Simulation summary

According to hybrid DFT (HSE06), aluminum sulfide [I4$_{1}$md] has a volume of the conventional unit cell of 483.1 Å³ and a number of formula units Z of 4. At the MACE-MPA-0 (machine-learned potential) level, Hg$_{2}$OTe [Cm] shows a volume of the conventional unit cell (Z = 4) of 413.0 Å³. According to hybrid DFT (HSE06), Ba$_{3}$Si$_{2}$Ge$_{2}$ [Immm] has a volume of the conventional unit cell (14 atoms) of 410.3 Å³ and a volume per atom of 29.31 Å³. According to DFT (r2SCAN), VAu$_{4}$ [I4/m] has a volume of the conventional unit cell (Z = 2) of 170.3 Å³. According to SOGGA, AlZrZnSn [Pmmm] has a volume of the conventional unit cell (Z = 1) of 72.39 Å³. At the DFT (r2SCAN) level, LiCd2GaS4 [I-42m] shows a volume of the conventional unit cell of 363.2 Å³, a number of atoms in the cell of 16 and a volume per atom of 22.70 Å³. At the DFT (r2SCAN) level, MnFe$_{3}$Al$_{4}$ [P4/mmm] shows a volume of the conventional unit cell of 104.3 Å³ and a number of formula units Z of 1. At the DFT (r2SCAN) level, KCo2AsTe [I4mm] shows a volume of the conventional unit cell (10 atoms) of 218.9 Å³. According to r2SCAN+rVV10, CdI2-type palladium ditelluride has a volume of the conventional unit cell of 73.84 Å³ and a number of formula units Z of 1. At the DFT (r2SCAN) level, Cu$_{3}$SiO$_{3}$ [P1] shows a volume of the conventional unit cell of 860.3 Å³ and a number of atoms in the cell of 70. At the hybrid DFT (HSE06) level, TiNbNi$_{8}$Ga$_{2}$ [P-1] shows a volume of the conventional unit cell of 143.2 Å³, a number of formula units Z of 1 and a volume per atom of 11.93 Å³. According to DFT (r2SCAN), ZrNiCu2 [C2] has a volume of the conventional unit cell of 329.5 Å³, a number of atoms in the cell of 24 and a volume per atom of 13.73 Å³. At the SCAN level, PbTiS3 [Pm-3m] shows a volume of the conventional unit cell (5 atoms) of 106.7 Å³. According to mBEEF, ZnGeN2 [R-3m] has a volume of the conventional unit cell (hexagonal axes) of 114.4 Å³, a number of atoms in the cell of 12 and a volume per atom of 9.536 Å³. According to r2SCAN+rVV10, Dy$_{2}$CdTe$_{4}$ [Fd-3m] has a volume of the conventional unit cell of 1954 Å³, a number of atoms in the cell of 56 and a volume per atom of 34.89 Å³. According to hybrid DFT (HSE06), zinc metatitanate [C2/m] has a volume of the conventional unit cell (80 atoms) of 886.4 Å³. According to r2SCAN+rVV10, LiTlO [Pmmn] has a volume of the conventional unit cell (Z = 2) of 97.56 Å³ and a volume per atom of 16.26 Å³. At the DFT-PBEsol level, MnNi$_{3}$Cu$_{3}$ [I4mm] shows a volume of the conventional unit cell (14 atoms) of 154.5 Å³. According to r2SCAN+rVV10, C$_{5}$H$_{3}$Cl$_{2}$NS$_{5}$ [P-1] has a volume of the conventional unit cell (Z = 4) of 1040 Å³ and a volume per atom of 16.25 Å³. At the r2SCAN+U level, YbCuW2O8 [P2/c] shows a volume of the conventional unit cell (Z = 2) of 292.3 Å³ and a volume per atom of 12.18 Å³. According to DFT (r2SCAN), Cu2Be3Te4 [P-43m] has a volume of the conventional unit cell of 199.2 Å³, a number of formula units Z of 1 and a volume per atom of 22.13 Å³. According to DFT (r2SCAN), Cu3Ni [Pm-3m] has a volume of the conventional unit cell of 44.63 Å³ and a number of formula units Z of 1. At the hybrid DFT (HSE06) level, MgHgZn$_{2}$Te$_{2}$Se$_{2}$ [P1] shows a volume of the conventional unit cell of 227.0 Å³ and a number of formula units Z of 1. At the DFT-PBEsol level, Re$_{4}$S$_{4}$TeSe$_{3}$ [R3m] shows a volume of the conventional unit cell (hexagonal axes) of 686.8 Å³, a number of atoms in the cell of 36 and a volume per atom of 19.08 Å³.